Calculated properties

At the r²SCAN level, PtAgBi (F-43m) (remark: metallic, and in good metals electrons carry most of the heat) shows a B/G of 7.29, a compressional wave velocity of 3.10 km/s, a transverse speed of sound of 1.06 km/s, a mean sound velocity v_m of 1.20 km/s, a Debye temperature T_D of 127 K and a minimum lattice contribution to the thermal conductivity of 0.36 W/(m K).

At the r²SCAN level, Y2Pd3ZnSi4 (P-4m2) (remark: metallic, and in good metals electrons carry most of the heat) shows a B/G of 2.96, a compressional wave velocity of 5.40 km/s, a transverse speed of sound of 2.61 km/s, a mean sound velocity v_m of 2.93 km/s, a Debye temperature T_D of 339 K and a minimum lattice contribution to the thermal conductivity of 0.89 W/(m K).